CaNbVO6 (P-31c), electrons as charge carriers by r²SCAN with spin–orbit coupling (remark: The electrons are so heavy that they may hop rather than move in bands, which the calculation assumes) -> Seebeck coefficient at 900 K and a carrier concentration of 1e+18 cm⁻³ -868 uV/K, Seebeck coefficient at 900 K and a carrier concentration of 1e+19 cm⁻³ -669 uV/K, Seebeck coefficient at 900 K and a carrier concentration of 1e+20 cm⁻³ -471 uV/K, Seebeck coefficient at 900 K and a carrier concentration of 1e+21 cm⁻³ -271 uV/K
RhPtP (Pcca) by r2SCAN -> orbital-resolved DOS at EF for Rh 4d (eV⁻¹ per Rh atom) 0.47, orbital-resolved DOS at EF for Pt 5d (eV⁻¹ per Pt atom) 0.29, orbital-resolved DOS at EF for P 3p (eV⁻¹ per P atom) 0.25
Rh2CoGa (P4/mmm) by r2SCAN -> total magnetic moment per atom 0.8 μB per atom
Mg (0001)–baddeleyite-structured HfO2 (−111) interface by r²SCAN+rVV10 with HSE06 band edges -> Ec − EF at the interface 1.35 eV
HgGeMoBr6 (P-1) by r²SCAN+rVV10 -> volume 33 A^3/atom
P41212 SiO2 (001)/C2/c Ta2O5 (110) junction, coincidence cell 2 by r²SCAN+rVV10 -> interface separation energy 2.24 J/m2, shortest nearest-neighbor distance across the interface 1.66 Å, dipole-induced potential shift at the interface 2.52 eV
Ti3Mn2C (R32) by r2SCAN -> volume 14 A^3/atom
CaGa4 (C2/m) by r2SCAN -> reflectance at a wavelength of 450 nm 64 %, reflectance at a wavelength of 550 nm 60 %, reflectance at a wavelength of 633 nm 57 %, reflectance at a wavelength of 650 nm 58 %
Rb2Ag2US4 (C2/m) by r²SCAN+rVV10 -> energy above the convex hull 0.0 meV/atom, crystal binding energy relative to isolated atoms 4.16 eV/atom, mass density 5.51 g/cm3, energy of formation including the spin-orbit interaction -1.227 eV/atom
SrZnO2 (Pna21) by r2SCAN -> elastic constant C44 31.5 GPa, elastic constant C55 20.7 GPa, elastic constant C66 16.7 GPa
CoAuTe2 (R-3m) by r2SCAN -> bare conduction-electron plasma energy Ep 1.93 eV, energy of the lowest-lying plasmon 16.55 eV, percentage of solar radiation absorbed by an opaque slab 60 %, daylight transmittance of a 10 nm film 33 %, hyperbolic bandwidth 0.00 eV, avg. Im ε_inter for λ from 800 to 2500 nm 5.7
Na3TlPd10Se12 (Amm2), temperature: 300 by Boltzmann equation in PET-MAD, on a structure that the potential relaxed and DFT didn't -> κC/(κP + κC) at 300 K (phonon BTE, ML potential) 28.37 %, four-phonon scattering fraction for heat-carrying phonons at 300 K (BTE, MLIP) 16.1 %, mean free path above which phonons carry half of the heat at 300 K (Boltzmann transport, machine-learned potential) 9.9 nm, MLIP lattice thermal conductivity in the a direction at 300 K from the phonon BTE 0.85 W m-1 K-1, lattice thermal conductivity κb at 300 K from BTE calculations with an ML potential 0.74 W m-1 K-1, c-axis phonon thermal conductivity κph at T = 300 K (Boltzmann transport equation, MLFF) 0.79 W m-1 K-1